Simulation summary

Cs3Ba2UTe6 (space group C2/m) by r2SCAN+rVV10 → hole effective mass at 4° from the a axis 1.4 m_0, hole effective mass along b 2.5 m_0, mh at 4° to the (001) plane normal 5.3 m_0
SrMoO4 (space group P21/c) by r2SCAN → effective mass of holes at 15° to the bc-plane normal 7.0 m_0, hole effective mass along b 9.9 m_0, hole effective mass at 15 degrees from the crystallographic c direction 21 m_0
C17H17FO2 (space group P-1) by r2SCAN+rVV10 → effective hole mass parallel to a 1.9 m_0
LiHoZrS4 (space group Imma) by r2SCAN → effective hole mass parallel to a 0.44 m_0, hole effective mass along the c axis 1.2 m_0, hole effective mass along b 2.0 m_0
Tl2Ta2(HP5O16)(PO4)2 (space group P21/m) by r2SCAN → effective hole mass parallel to a 4.1 m_0, hole effective mass along b 4.2 m_0, mh* (⊥ ab plane) 29 m_0
LiAc3V2O9 (space group C2) by r2SCAN+U → hole effective mass along b 3.4 m_0, hole effective mass at 3 degrees from the crystallographic c direction 7.5 m_0, effective mass of holes at 3° to the bc-plane normal 19 m_0
KScS2 (space group R-3m) by r2SCAN → hole eff. mass (ab plane) 0.52 m_0, hole effective mass along the c axis 4.7 m_0
RbP7 (space group Pbcm) by r2SCAN+rVV10 → hole effective mass along the c axis 0.44 m_0, hole effective mass along b 1.3 m_0, effective hole mass parallel to a 1.9 m_0
KC3O4N3 (space group C2/m) by r2SCAN → effective mass of holes at an angle of 5° to [10−1] 1.0 m_0, hole effective mass along b 1.1 m_0, mh at 25° to the (001) plane normal 2.5 m_0
LiCaYS3 (space group C2/m) by r2SCAN → effective mass of holes at an angle of 13° to [101] 0.48 m_0, effective mass of holes at an angle of 26° to [10−1] 2.2 m_0, hole effective mass along b 4.7 m_0
BeMnSi2O6 (space group C2/c) by r2SCAN+U → hole effective mass at 3 degrees from the crystallographic c direction 9.7 m_0
WMo2Se2S4 (space group P3m1) by r2SCAN+rVV10 → hole eff. mass (ab plane) 0.86 m_0, hole effective mass along the c axis 1.4 m_0
KScGe2Br8 (space group P-1) by r2SCAN+rVV10 → hole effective mass at 22° from the a axis 1.8 m_0, hole mass 24° off the (010) normal 2.9 m_0, effective mass of holes at an angle of 19° to [101] 10 m_0
Cs4HgSb2 (space group R-3m) by r2SCAN+rVV10 → hole eff. mass (ab plane) 1.5 m_0, hole effective mass along the c axis 1.4 m_0
SrLa3Ni2O8 (space group Amm2) by r2SCAN+U → hole effective mass along b 0.28 m_0, effective hole mass parallel to a 2.0 m_0, hole effective mass along the c axis 4.2 m_0
CaBi2O4 (space group Imma) by r2SCAN → effective hole mass parallel to a 1.1 m_0, hole effective mass along b 1.8 m_0, hole effective mass along the c axis 6.5 m_0
Na4SeS (space group I4_1/amd) by r2SCAN+rVV10 → hole eff. mass (ab plane) 3.3 m_0, hole effective mass along the c axis 2.9 m_0
Rb6H4S (space group Cmcm) by r2SCAN+rVV10 → effective hole mass parallel to a 1.2 m_0
C11H20N2O (space group P2_1) by r2SCAN+rVV10 → hole effective mass along b 16 m_0, effective mass of holes at 27° to the bc-plane normal 29 m_0, effective mass of holes at an angle of 4° to [10−1] 42 m_0
YCuOS (space group P21) by r2SCAN → hole effective mass along b 1.5 m_0, hole effective mass at 2° from the a axis 1.7 m_0, mh at 2° to the (001) plane normal 7.9 m_0
K4Y3ScO8 (space group R-3m) by r2SCAN → hole eff. mass (ab plane) 1.7 m_0, hole effective mass along the c axis 6.9 m_0
C8H22N2O7 (space group P2_1) by r2SCAN+rVV10 → mh* (⊥ bc plane) 10 m_0, hole effective mass along the c axis 28 m_0, hole effective mass along b 31 m_0
KGdMgSe3 (space group Cmcm) by r2SCAN+rVV10 → effective hole mass parallel to a 1.1 m_0, hole effective mass along b 1.6 m_0, hole effective mass along the c axis 8.3 m_0
SnSiO3 (space group P2/c) by r2SCAN → hole effective mass along b 1.8 m_0, hole effective mass along the c axis 3.8 m_0
Tl6I5Br (space group C2/m) by r2SCAN+rVV10 → effective mass of holes at an angle of 4° to [10−1] 0.38 m_0, effective mass of holes at an angle of 4° to [101] 0.41 m_0, hole effective mass along b 0.44 m_0
BiMgSe2I (space group C2/m) by r2SCAN+rVV10 → [101] hole mass 0.54 m_0, hole effective mass along b 0.85 m_0, effective mass of holes at an angle of 17° to [10−1] 5.6 m_0
TbCr3(BO3)4 (space group R32) by r2SCAN+U → hole eff. mass (ab plane) 3.6 m_0, hole effective mass along the c axis 3.7 m_0